Calculated properties

ordered Ta0.5Nb0.5C (P-3m1, no. 164) | PBE | wavenumber of the lowest-lying optical phonon at the Brillouin zone centre (negative if imaginary) 73.08 cm-1
AgCuAl2 (P-6m2, no. 187) | EAM (force field) (remark: doubtful: it relaxed to a cell whose proportions differ from the given one's by over 8%) | wavenumber of the lowest-lying optical phonon at the Brillouin zone centre (negative if imaginary) 54.26 cm-1
zinc blende aluminum arsenide, +1.6% strain applied along the [001] axis | PET-OMAD-S (machine-learned potential) | wavenumber of the lowest-lying optical phonon at the Brillouin zone centre (negative if imaginary) 346.8 cm-1 | average lattice thermal conductivity at 300 K 63.71 W m-1 K-1 | lattice thermal conductivity perpendicular to the c axis at 300 K 62.39 W m-1 K-1 | κph ∥ c at 300 K 66.34 W m-1 K-1 | isotopically pure lattice thermal conductivity κ_pure at 300 K, averaged over x, y and z 63.71 W m-1 K-1; vs lab value: unstrained AlAs (F-43m): thermal conductivity 84 W/(m K) (bulk, approximate value); unstrained AlAs (sphalerite, F-43m): thermal conductivity 84 W/(m K) (300 K); unstrained AlAs (zincblende, F-43m): thermal conductivity 91 W/(m K) (298 K)
zinc blende beryllium selenide, +0.75% strain applied along the [111] axis | PBEsol | wavenumber of the lowest-lying optical phonon at the Brillouin zone centre (negative if imaginary) 501.4 cm-1 | average lattice thermal conductivity at 300 K 107.4 W m-1 K-1 | lattice thermal conductivity perpendicular to the c axis at 300 K 107.7 W m-1 K-1 | κph ∥ c at 300 K 106.8 W m-1 K-1 | isotopically pure lattice thermal conductivity κ_pure at 300 K, averaged over x, y and z 260.6 W m-1 K-1
MgZnO2 (R3m), -2.25% biaxial strain in the (10-10) plane | rigid-ion Morse (force field) | wavenumber of the lowest-lying optical phonon at the Brillouin zone centre (negative if imaginary) 101.2 cm-1
VNbC (P3m1, no. 156) | PBEsol | wavenumber of the lowest-lying optical phonon at the Brillouin zone centre (negative if imaginary) 183.2 cm-1
ZnPt (P-6m2, no. 187) | PBEsol | wavenumber of the lowest-lying optical phonon at the Brillouin zone centre (negative if imaginary) 120.7 cm-1 | phonon contribution to the basal-plane electrical resistivity at 300 K 6.772 micro-ohm cm | 300 K lattice-scattering resistivity along c 4.403 micro-ohm cm | electron-phonon coupling strength λ 0.308 | electron mean free path (EMFP) at 300 K 14.79 nm
NiCuAl (I4mm) | PBEsol | wavenumber of the lowest-lying optical phonon at the Brillouin zone centre (negative if imaginary) 205.6 cm-1
Al2BAs3 (I-4m2, no. 119) | PBEsol | wavenumber of the lowest-lying optical phonon at the Brillouin zone centre (negative if imaginary) 80.83 cm-1 | average lattice thermal conductivity at 300 K 38.64 W m-1 K-1 | lattice thermal conductivity perpendicular to the c axis at 300 K 44.49 W m-1 K-1 | isotopically pure lattice thermal conductivity κ_pure at 300 K, averaged over x, y and z 39.01 W m-1 K-1
rock salt sodium bromide, (111) biaxial strain, ε = +2% | PBEsol | wavenumber of the lowest-lying optical phonon at the Brillouin zone centre (negative if imaginary) 129.5 cm-1
ordered SnS1.5Se0.5 (P3m1, no. 156), under 2 GPa pressure | PBE+D3(BJ) | wavenumber of the lowest-lying optical phonon at the Brillouin zone centre (negative if imaginary) 38.13 cm-1
Na4IrO4 (I4/m, no. 87) | PBEsol | wavenumber of the lowest-lying optical phonon at the Brillouin zone centre (negative if imaginary) 151.8 cm-1
delafossite CuAlO2 (R-3m) | rigid-ion Morse (force field) | wavenumber of the lowest-lying optical phonon at the Brillouin zone centre (negative if imaginary) -83.14 cm-1
hcp Re (P63/mmc), +0.75% biaxial strain in the (0001) plane | EAM (force field) | wavenumber of the lowest-lying optical phonon at the Brillouin zone centre (negative if imaginary) 129.2 cm-1
CdGeN2 (cadmium germanium nitride) (R3m, no. 160) | LDA | wavenumber of the lowest-lying optical phonon at the Brillouin zone centre (negative if imaginary) 84.00 cm-1
rhombohedral yttrium oxyfluoride (R-3m, no. 166), under 2.5 GPa pressure | SevenNet-0 (machine-learned potential) | wavenumber of the lowest-lying optical phonon at the Brillouin zone centre (negative if imaginary) 128.5 cm-1